[r²SCAN+U] MnVWO6 (space group P-1): total magnetic moment per atom = 0.0 μB/atom
[DFT-r2SCAN] Y2MnCo3 (space group P63/mmc): total magnetic moment per atom = 1.1 μB/atom
[DFT-r2SCAN] FePt5 (space group Amm2): total magnetic moment per atom = 0.9 μB/atom
[DFT-r2SCAN] LiPuN2 (space group I41/amd): total magnetic moment per atom = 0.8 μB/atom
[r²SCAN+U] BaTi2(P2O7)2 (space group C2/c): total magnetic moment per atom = 0.1 μB/atom
[r²SCAN+rVV10] CaEuTe2 (space group R-3m): total magnetic moment per atom = 1.8 μB/atom
[DFT-r2SCAN] TlBiFe4O9 (space group Pmc21): total magnetic moment per atom = 0.0 μB/atom
[sX-LDA] Sr2Mn2OTe2F2 (space group I4/mmm), -1.5% uniaxial strain along [110], other dimensions held: total magnetic moment per atom = 0.0 μB/atom